First-principles data

Nb4Rh4Sn3Sb (space group P-43m) was studied in PET-OMat-S (machine-learned potential), where its cell volume equals 238.6 Å³, its number of formula units Z equals 1 and its volume per atom equals 19.89 Å³.
Within r2SCAN, Y₂Rh₄Zn₂B (space group I4/mmm) is found to have a cell volume of 279.2 Å³, a number of formula units Z of 2 and a volume per atom of 15.51 Å³.